Simulation summary

With r2SCAN, we obtain for ScAu6Zn6 (space group Immm) a color coordinate L* of 85, a redness (a*) of 2, a CIE 1976 b* coordinate of 5 and a C* of 5.
With r2SCAN, we obtain for YCu2Al3 (space group #191) (+3% [0001]/[11-20] shear strain) (remark: without LO-TO splitting) a highest phonon wavenumber at q = 0 (without LO–TO splitting) of 472 cm^-1.